CoGa7Si8O28 (P1), (10-1) surface
functional: r2SCAN
surface energy: 1.38 J/m²